## In3GaAlP5 [R3m]
GGA-PBEsol results
remark: doubtful
relative permittivity εr (electronic contribution, averaged over directions): 10.57
long-wavelength refractive index n∞ averaged over polarisation directions: 3.251